## cubic ordered Cs0.75Rb0.25Br (Pm-3m)
r²SCAN0 results
remark: doubtful: it includes the strain energy of another functional's geometry
energy of mixing from RbBr and CsBr in the Fm-3m structure: 8.810 meV/atom